r2SCAN+rVV10 predicts that LuMg (110) on a NdGaO$_{3}$ (100) substrate (remark: this method failed a lab check: work of separation) has a work of separation W$_{sep}$ of 2.78 J/m2.

r2SCAN+rVV10 gives ScSb (100) on a Bi$_{2}$Se$_{3}$O$_{10}$ (110) substrate, fit 2 (remark: this method failed a lab check: work of separation) a work of separation W$_{sep}$ of 0.733 J/m2.

r2SCAN+rVV10 gives ScSi (001) on a Ca$_{3}$BN$_{3}$ (110) substrate (remark: this method failed a lab check: work of separation) a work of separation W$_{sep}$ of 1.18 J/m2.

r2SCAN+rVV10 predicts that Cd (0001) in contact with Mo$_{2}$C (101) (ζ-Fe2N structure) has a work of separation W$_{sep}$ of 2.13 J/m2, a work of adhesion (capped at twice the metal surface energy) of 0.919 J/m2, a contact angle of 0 degrees and an equilibrium interface separation d$_{eq}$ of 1.98 Å.

r2SCAN+rVV10 gives LuIr$_{2}$ (111) on a HfB$_{2}$ (10$\bar{1}$1) substrate a work of separation W$_{sep}$ of 4.26 J/m2, a shortest film–substrate distance of 2.11 Å and a contact potential difference Φ(LuIr$_{2}$) − Φ(HfB$_{2}$) of 1.11 eV.

r2SCAN+rVV10 predicts that P212121 GeF2(011) on Fm-3m NaI(100) has a work of separation W$_{sep}$ of 0.328 J/m2, a shortest film–substrate distance of 2.27 Å and an interface dipole barrier of 0.0708 eV.

r2SCAN+rVV10 predicts that Y$_{2}$Ti$_{2}$O$_{7}$ (110) on a Gd$_{2}$Sn$_{2}$O$_{7}$ (110) substrate has a work of separation W$_{sep}$ of 2.96 J/m2, a shortest film–substrate distance of 1.94 Å and an interface dipole barrier of -0.0981 eV.

r2SCAN+rVV10 gives Al$_{2}$TiO$_{5}$ (010) on a CaO$_{2}$H$_{2}$ (0001) substrate a work of separation W$_{sep}$ of 0.589 J/m2, a shortest film–substrate distance of 1.81 Å and an interface dipole barrier of 2.18 eV.

r2SCAN+rVV10 predicts that CaWO$_{4}$ (112) on a Ba$_{2}$ZnAs$_{2}$ (110) substrate has a work of separation W$_{sep}$ of 0.55 J/m2, a shortest film–substrate distance of 2.72 Å and an interface dipole barrier of 0.93 eV.

r2SCAN+rVV10 predicts that MnSe (100) on a GeSe (001) substrate has a work of separation W$_{sep}$ of 0.43 J/m2, a shortest film–substrate distance of 2.68 Å and an interface dipole barrier of 0.21 eV.

r2SCAN+rVV10 gives NaTmS$_{2}$ (10$\bar{1}$4) on a SnO$_{2}$ (100) substrate a work of separation W$_{sep}$ of 0.640 J/m2, a shortest film–substrate distance of 2.30 Å and an interface dipole barrier of -0.989 eV.

r2SCAN+rVV10 predicts that MgO (100) on a 4H SiC (10$\bar{1}$0) substrate has a work of separation W$_{sep}$ of 1.04 J/m2, a shortest film–substrate distance of 1.71 Å and an interface dipole barrier of -1.90 eV.

r2SCAN+rVV10 predicts that SrCO$_{3}$ (101) on a SrO (100) substrate has a work of separation W$_{sep}$ of 0.690 J/m2, a shortest film–substrate distance of 2.44 Å and an interface dipole barrier of 0.465 eV.

r2SCAN+rVV10 predicts that AlP (110) on a BaTe (100) substrate has a work of separation W$_{sep}$ of 0.413 J/m2, a shortest film–substrate distance of 2.76 Å and an interface dipole barrier of 1.23 eV.

r2SCAN+rVV10 predicts that PtSn$_{2}$ (111) on a VB (001) substrate has a work of separation W$_{sep}$ of 2.35 J/m2, a shortest film–substrate distance of 2.29 Å and a contact potential difference Φ(PtSn$_{2}$) − Φ(VB) of 0.265 eV.

r2SCAN+rVV10 predicts that P-6m2 WN(10-10) on C2/m CuNbO3(110) (remark: this method failed a lab check: work of separation) has a work of separation W$_{sep}$ of 1.47 J/m2.

r2SCAN+rVV10 predicts that P63/mmc Ru(0001) on P42/nmc ZrO2(101) (remark: this method failed a lab check: work of separation) has a work of separation W$_{sep}$ of 1.65 J/m2.

r2SCAN+rVV10 predicts that P21/m HfTe3(001) on R-3m RbErO2(0001) (remark: this method failed a lab check: work of separation) has a work of separation W$_{sep}$ of 0.43 J/m2.

r2SCAN+rVV10 predicts that Cu$_{2}$ZnGeSe$_{4}$ (001) on a BaSnO$_{3}$ (100) substrate has a work of separation W$_{sep}$ of 0.854 J/m2, a shortest film–substrate distance of 1.95 Å and an interface dipole barrier of -0.321 eV.

r2SCAN+rVV10 predicts that Ge (110) on a ferroelectric orthorhombic HfO$_{2}$ (110) substrate has a work of separation W$_{sep}$ of 1.15 J/m2, a shortest film–substrate distance of 1.84 Å and an interface dipole barrier of 1.79 eV.

r2SCAN+rVV10 predicts that Ag (111) in contact with Ta-terminated TaN (0001) (tungsten carbide structure) has a work of separation W$_{sep}$ of 3.69 J/m2, a work of adhesion (capped at twice the metal surface energy) of 2.48 J/m2, a contact angle of 0 degrees and an equilibrium interface separation d$_{eq}$ of 2.35 Å.

r2SCAN+rVV10 predicts that LiCl (100) on a ZnAl$_{2}$S$_{4}$ (100) substrate has a work of separation W$_{sep}$ of 0.204 J/m2, a shortest film–substrate distance of 2.57 Å and an interface dipole barrier of -0.451 eV.

r2SCAN+rVV10 predicts that Bi$_{2}$GeTe$_{4}$ (0001) on a ZnTiO$_{3}$ (0001) substrate has a work of separation W$_{sep}$ of 0.41 J/m2, a shortest film–substrate distance of 2.92 Å and an interface dipole barrier of -0.62 eV.

r2SCAN+rVV10 gives NdSe (100) on an Ag$_{2}$ZnSnS$_{4}$ (001) substrate (remark: this method failed a lab check: work of separation) a work of separation W$_{sep}$ of 1.57 J/m2.